Calculated properties

crystal & symmetry & case & functional & remark & ΔE$_{f}$ [eV per atom] \\
\hline
ZnPtY$_{2}$ & Amm2, orthorhombic & - & BEEF-vdW & - & -0.81 \\
Al$_{9}$Rh$_{2}$Ca & I4$_{1}$/amd, tetragonal & - & r2SCAN meta-GGA & - & -0.56 \\
IrRhFeW & I$\bar{4}$m2, tetragonal & - & r2SCAN meta-GGA & - & -0.22 \\
Mg3Mn2Ti5N10 & P21/m & - & r2SCAN meta-GGA & - & -1.44 \\
Tl$_{3}$Rh$_{2}$Ca$_{2}$ & C2/m, monoclinic & - & r2SCAN meta-GGA & - & -0.38 \\
Sn$_{2}$CuPd$_{2}$Au & P3m1, trigonal & - & DFT (PBEsol) & - & -0.29 \\
OsFeO$_{4}$ & Pnc2, orthorhombic & - & r2SCAN+U & - & -1.42 \\
Ga$_{9}$Rh$_{4}$Y$_{11}$ & Cmmm, orthorhombic & - & r2SCAN meta-GGA & - & -0.77 \\
PbSnCd$_{2}$P$_{3}$As & P1, triclinic & - & MACE-MPA-0 (machine-learned potential) & - & 0.00 \\
Co$_{4}$ZrGdB$_{4}$ & P4/mmm, tetragonal & - & r2SCAN meta-GGA & - & -0.53 \\
GaAu$_{2}$AgTe$_{4}$ & I$\bar{4}$2m, tetragonal & - & r2SCAN+rVV10 & - & -0.09 \\
Mg$_{6}$Ca$_{2}$Ge$_{3}$ & P$\bar{6}$2m, hexagonal & - & r2SCAN meta-GGA & - & -0.34 \\
Rh$_{7}$Ge & Pmm2, orthorhombic & - & MS1 & doubtful: it includes the strain energy of another functional's geometry & -0.10 \\
Ga$_{4}$Mg$_{4}$Sm$_{3}$ & Immm, orthorhombic & - & r2SCAN meta-GGA & - & -0.53 \\
Pt$_{4}$HfScSi$_{2}$ & Amm2, orthorhombic & - & r2SCAN meta-GGA & - & -1.17 \\
Ir$_{2}$Ca$_{3}$Ge$_{2}$ & Pbcm, orthorhombic & - & r2SCAN meta-GGA & - & -0.77 \\
Nb$_{2}$Cs$_{3}$AsSe$_{11}$ & Cc, monoclinic & - & r2SCAN+rVV10 & - & -0.90 \\
Al$_{9}$Cu$_{2}$Ba$_{3}$ & Immm, orthorhombic & - & r2SCAN meta-GGA & - & -0.21 \\
V$_{1.5}$Cr$_{1.5}$Ge & Pm$\bar{3}$n, cubic & substitutionally disordered alloy & r2SCAN meta-GGA & - & -0.21 \\
Al$_{3}$Ga$_{4}$ZnLa$_{2}$ & P$\bar{4}$m2, tetragonal & - & r2SCAN meta-GGA & - & -0.53 \\
CdSn2As2 & R-3m & - & SevenNet-0 (machine-learned potential) & - & -0.09 \\
Al$_{3}$PdY$_{3}$ & C2/m, monoclinic & - & r2SCAN meta-GGA & - & -0.63 \\
CoNiCu6 & P4/mmm & - & DFT (PBEsol) & - & 0.10 \\
CaSbO$_{3}$ & R$\bar{3}$, rhombohedral & - & SevenNet-l3i5+D3(BJ) (machine-learned potential) & - & -2.13 \\